First-principles data

DD-r2SCANH run on monoclinic KP3Si2 (C2/c, monoclinic), using the r²SCAN-relaxed structure finished: computed smallest valence-to-conduction band separation at the same k-point = 2.03 eV